Computed values

Calculations on the point defect N_O in zircon-type ZrSiO4 with HSE06 (remark: N_O(+5) can rearrange into a lower defect; N_O(+5) may not be converged; the host may rearrange around N_O(+5); shallow levels aren't counted) yield a highest stable charge of 5 e.
With r²SCAN+rVV10, we obtain for K2PtAs2 in Cmcm (at 300 K) a lattice thermal conductivity (a) of 0.58 W/(m K), a lattice thermal conductivity (b) of 0.63 W/(m K) and a lattice thermal conductivity (c) of 0.79 W/(m K).
With optB88-vdW, we obtain for SnZr2S2Se4 in No. 5 a calculated band gap of 0.00 eV.
With r²SCAN+rVV10, we obtain for NaBiMnSe3 in No. 11 a volume of 27.2 Å³/atom.
With r²SCAN+rVV10 with HSE06 band edges, we obtain for indium arsenide (110) [F-43m] grown on silver aluminate (10-10) [P63/mmc] a valence offset (film less substrate) of 1.57 eV and a conduction offset (film less substrate) of -1.01 eV.
Calculations on Hf3Mn2In in No. 65 with HISS (remark: doubtful: a missing or small moment may come from starting with too little spin, or none; without LO-TO splitting) yield a top optical phonon of 248 cm-1.
With r2SCAN, we obtain for SrSn2 in No. 164 a mean Bader charge (Sr) of 1.38 e and a mean Bader charge (Sn) of -0.69 e.
Calculations on YPSe2S2 in No. 2 (at a temperature of 300 K) with r²SCAN+rVV10 yield a lattice thermal conductivity of 2.1 W/(m K), an isotopically pure lattice thermal conductivity of 2.2 W/(m K), a lattice thermal conductivity in 100 nm grains of 1.5 W/(m K), a lattice thermal diffusivity of 1.4 mm²/s, an isochoric heat capacity of 1.48 MJ/(m³ K) and a heat capacity weighted anharmonic linewidth percent of frequency of 1.5.